First-principles data

monoclinic In3AlN3Sb (space group #8); GGA-PBEsol; volume of the conventional unit cell: 280.1 Å³; number of formula units Z: 2
cubic Y-Sc-In-Al compound YScInAl (space group #216); r²SCAN; conventional cell volume: 366.4 Å³; number of formula units Z: 4